Computed values

At the PET-MAD-S 1.6 (machine-learned potential) level, In2SeS [Pmn21] (remark: without LO-TO splitting) shows a top zone-centre optical mode of 312 1/cm.
According to r2SCAN shifted to the HSE06 gap, Na2CO3 [P63/mmc] has a direct optical absorption onset E_onset at 1 μm⁻¹ of 6.93 eV, a calculated absorption onset relative to the band gap of 1.80 eV, a direct optical absorption onset E_onset at 10 μm⁻¹ of 7.85 eV, an optical absorption coefficient for vertical transitions at a wavelength of 589 nm of 0.00 per μm and a maximum theoretical PV efficiency for a 0.5-micrometer-thick absorber (direct absorption only) of 0.0 %.
According to r²SCAN, Pd8PtIn2 [C2/m] has a number of electrons in occupied 5p states per In atom of 1.9 and an In 5p-band center vs. EF (occupied states) of -3.74 eV.
At the r²SCAN level, AgLiO6Ta2 [R3] shows a conduction-band effective mass of 1.04 m₀.
At the HSE06 level, interstitial S in HgZnS2 [Pmn21] (remark: further charges may be stable) shows a transition level ε(+2/0) measured from the VBM of 0.49 eV and a transition level ε(+2/0) measured down from the CBM of 1.00 eV.
According to r²SCAN, CrRu3Ga2 [P-3m1] has a G-modulus of 107 GPa and a Young's modulus (Y) of 277 GPa.
According to HSE06, a random alloy of Ga1.917Rh0.083Se3 [Cc] has a calculated Eg of 0.9 eV.
According to LDA, In6LuY [P4/mmm] (remark: doubtful: it includes the strain energy of another functional's geometry) has an enthalpy of formation of -0.5 eV/atom.
At the r2SCAN+rVV10 level, c-BN (110) covered by rhombohedral YOF (0001) shows an ideal work of separation (W_sep) of 0.294 J m-2, a minimum atom–atom distance between film and substrate of 2.77 Å and an interface dipole of -0.0662 eV.
According to r2SCAN+rVV10, Hf3SSe3Te2 [Cm] has a min. S–1NN distance of 2.531 Å and a distance from S to its farthest first-shell neighbor of 2.547 Å.
According to r2SCAN+D4, As2SiTe4 [R-3m] has a bulk modulus B0 of 37 GPa.
According to r²SCAN, La10US16 [P-4] has a number of electrons in occupied 5d states per La atom of 1.7, a number of electrons in occupied 4f states per La atom of 0.2, a La 4f-band center vs. EF (occupied states) of -3.58 eV, a number of electrons in occupied 6d states per U atom of 1.9, a number of electrons in occupied 5f states per U atom of 3.2 and a U 5f-band center vs. EF (occupied states) of -0.98 eV.
At the r²SCAN level, a random alloy of Ga0.733Ir0.267As [F-43m] shows a V/N of 22 Å^3/atom.
At the r2SCAN+rVV10 level, BiBrI2 [C2/m] shows a mean onsite force constant of the bismuth atoms of 97 N/m, a mean onsite force constant of the iodine atoms of 50 N/m and a mean onsite force constant of the bromine atoms of 45 N/m.
According to HSE06, molybdenum(III) oxide (Mo2O3) [R-3c] has a calculated Eg (direct) of 2.87 eV.
According to r²SCAN, AlLaPt2Si [P4/nmm] has a resistivity–mean free path product along the worst axis of 25.6 ×10⁻¹⁶ Ω m².